First-principles data

[PBEsol+DMFT] CoFe2B2 (space group Immm, No. 71), at a pressure of 10 GPa: largest persistent d-electron local moment in the paramagnet = 0.797 μ_B, largest equal-time local magnetic moment of any d shell = 1.892 μ_B, quasiparticle mass enhancement = 1.917
[PBEsol+DMFT] CuO (space group P42/mmc), -2.4% uniaxial strain along [100]: largest persistent d-electron local moment in the paramagnet = 0.839 μ_B, largest equal-time local magnetic moment of any d shell = 0.942 μ_B